Computed values

* AgTlTe (Pnma): MACE-MPA-0 (machine-learned potential) unit cell volume (Z = 4) 353.0 Å³
* MgCdZn₈Se₁₀ (P3m1): MACE-MPA-0 (machine-learned potential) cell volume V 494.4 Å³, number of formula units Z 1
* PdZr₅Mo₁₂O₄₈ (P3̄): r2SCAN+rVV10 unit cell volume 986.0 Å³, number of atoms in the cell 66
* K₃SbO₄ (I4̄2m): PBE volume of the conventional unit cell 364.5 Å³, number of formula units Z 2
* Li₃MgPd₂Ge₂ (R3̄m): r2SCAN unit cell volume (hexagonal axes) 354.5 Å³, number of formula units Z 3
* Ag₂ZnSnSe₂Te₂ (C2): PET-OMat-S (machine-learned potential) volume of the conventional unit cell 481.1 Å³, number of formula units Z 2
* PbMgS₂ (P3m1): LDA volume of the unit cell 108.1 Å³, number of atoms in the cell 4, volume per atom 27.03 Å³
* silicon disulfide (P3₁21): rev-vdW-DF2 volume of the conventional unit cell (9 atoms) 191.1 Å³, volume per atom 21.23 Å³
* Cu₃W₁₃ (Amm2): r2SCAN+SOC cell volume (32 atoms) 489.5 Å³, volume per atom 15.30 Å³
* Tm3YO6 (Pm): HSE06 cell volume 393.6 Å³, number of formula units Z 3
* MgZnTe₂ (P4̄m2): r2SCAN unit cell volume 124.5 Å³, number of formula units Z 1
* CaZnTi₄O₈ (Amm2): HSE06 unit-cell volume (28 atoms) 286.8 Å³
* Cs₅Ta₂Nb₃O₁₀F₁₀ (Cm): r2SCAN volume of the conventional unit cell 2129 Å³, number of formula units Z 4
* NbW₅ (C2/m): LDA volume of the conventional unit cell 188.1 Å³, number of formula units Z 2
* Sc3CoC4 (Immm): r2SCAN unit cell volume 176.8 Å³, number of atoms in the cell 16, volume per atom 11.05 Å³
* Ti₃InO₆ (R3): MACE-MPA-0 (machine-learned potential) unit cell volume (hexagonal axes) 338.5 Å³, number of formula units Z 3, volume per atom 11.28 Å³